When Ba$_{2}$BiInS$_{5}$ (space group Cmc2$_{1}$) is calculated with DFT-HSE06, the high-frequency dielectric constant ε$_{∞}$ is 6.05, the index of refraction is 2.46, the linear birefringence is 0.235, the sub-gap reflectivity R is 0.178 and the clamped-ion polarisability is 36.6 Å³ per formula unit. We ran DFT-r2SCAN on Sc$_{2}$HfZrO (space group P4/mmm) and found that its partial DOS of Sc 3d states at E$_{F}$ per eV and Sc atom is 0.59, its partial DOS of Hf 5d states at E$_{F}$ per eV and Hf atom is 1.48, its partial DOS of Zr 4d states at E$_{F}$ per eV and Zr atom is 0.85 and its partial DOS of O 2p states at E$_{F}$ per eV and O atom is 0.021. When Y$_{7}$Rh$_{3}$ (space group P6$_{3}$mc) is calculated with DFT-r2SCAN, the relative change in magnetic moment per unit volumetric strain, (dM/M)/(dV/V) is 2.41 and the bulk modulus of elasticity is 60.9 GPa. When a $\mathrm{Si_{N}}$-$\mathrm{Hf_{Si}}$ pair in beta-trisilicon tetranitride is calculated with DFT-HSE06 (remark: Hf_Si–Si_N(+4) may not be converged), the pair binding energy for p-type limit, E$_{F}$ = E$_{v}$ (energy released on pairing) is 3.46 eV. When Na$_{2}$MgZnSb$_{2}$ (space group Ibam) is calculated with r²SCAN+rVV10, the V$_{zz}$(Na) is -0.199 ×10²¹ V/m², the EFG asymmetry parameter η at the Na site is 0.83, the magnitude of the Na quadrupole coupling constant is 0.500 MHz, the highest pure quadrupole resonance frequency of sodium is 0.277 MHz, the V$_{zz}$(Mg) is 0.25 ×10²¹ V/m² and the EFG asymmetry parameter η at the Mg site is 0.65. We ran r²SCAN shifted to the HSE06 gap on CaBiPuO$_{6}$ (space group P$\bar{3}$1c) and found that its computed optical absorption onset relative to E$_{g}$ is 0.01 eV, its photon energy hν at the 10 per micron onset of direct absorption is 2.76 eV, its direct optical absorption coefficient α at λ = 589 nm is 0.00 per μm and its η$_{max}$ of an ideal 0.5 μm thick solar cell (direct transitions only) is 8.6 %. We ran DFT-r2SCAN on Sr$_{2}$MgRh$_{4}$As$_{3}$ (space group P$\bar{4}$m2) and found that its DOS at the Fermi level is 0.59 per eV per atom. When La$_{2}$GaGe (space group Amm2) is calculated with DFT-r2SCAN, the absorptive part of the interband relative permittivity at 3 eV is 14 and the absorptive part of the interband relative permittivity at 5 eV is 8.1. When TeS2 (space group R-3m) is calculated with r²SCAN+rVV10 shifted to the HSE06 gap, the computed optical absorption onset relative to E$_{g}$ is 0.47 eV, the photon energy hν at the 10 per micron onset of direct absorption is 1.68 eV, the direct optical absorption coefficient α at λ = 589 nm is 22 per μm and the η$_{max}$ of an ideal 0.5 μm thick solar cell (direct transitions only) is 19.0 %. When LiPd$_{2}$Sn (space group Fm$\bar{3}$m) is calculated with DFT-r2SCAN (remark: metallic, and in good metals electrons carry most of the heat), the K/μ is 4.40, the longitudinal acoustic velocity is 4.17 km s⁻¹, the shear-wave speed c$_{s}$ is 1.74 km s⁻¹, the Debye sound velocity v$_{D}$ is 1.97 km s⁻¹, the θ$_{D}$ is 235 K and the theoretical minimum κ$_{L}$ is 0.68 W/m·K. When RbAgPuS$_{3}$ (space group Cmcm) is calculated with r²SCAN+rVV10, the magnetization M is 0.0 μ_B/atom. We ran HSE06+SOC on holes in La2HfN2Se2 (space group I4/mmm) and found that its thermoelectric power at 900 K and a carrier density of 1e+18 cm⁻³ is 581 uV/K, its thermoelectric power at 900 K and a carrier density of 1e+19 cm⁻³ is 385 uV/K, its thermoelectric power at 900 K and a carrier density of 1e+20 cm⁻³ is 206 uV/K and its thermoelectric power at 900 K and a carrier density of 1e+21 cm⁻³ is 77 uV/K. When MgZn$_{2}$P$_{2}$ (space group P$\bar{3}$m1) (T = 300 K) is calculated with DFT-r2SCAN, the third-order force as a percentage of the second-order force for classical thermal displacements is 24, the 100 × τ$_{4ph}$⁻¹/τ$_{total}$⁻¹ for heat-carrying modes is 10 and the percent of lattice heat conduction due to interband phonon tunneling is 7. When a $\mathrm{Cd_{Ag}}$ center in AgNCO (space group P2$_{1}$/m) (substitution level 1/8) is calculated with HSE06+D3(BJ), the computed maximum bandgap in the neighbourhood of the Fermi energy is 2.353 eV and the computed energy gap between occupied and unoccupied states is 0.000 eV. When RbSrZnF$_{6}$ (space group Imma) is calculated with DFT-r2SCAN, the hull distance is 25 meV per atom, the E$_{coh}$ is 4.00 eV per atom and the ρ$_{calc}$ is 3.97 g cm⁻³. When Fr$_{2}$MoO$_{2}$S$_{2}$ (space group C2/c) is calculated with r²SCAN+rVV10, the volume is 29 Å³ per atom.